Simulation summary

formula & space group & method & result \\
\hline
rhombohedral Rb$_{3}$Ac$_{3}$PaSe$_{8}$ & R$\bar{3}$m & r2SCAN+rVV10 & cell volume V (hexagonal axes, 45 atoms) 1680 Å³ \\
Sc2O3 & P-3m1 & PET-OMat-S (machine-learned potential) & unit cell volume (Z = 1) 56.36 Å³ \\